First-principles data

According to rev-vdW-DF2, C15 TmPt₂ (remark: 4f moments left out) has a magnetic moment of 0.00 μB per formula unit.
At the r2SCAN+rVV10 level, Mn4Pd2AlBi in Cm (remark: not the ground state) shows a magnetic moment of 15.62 μB per formula unit.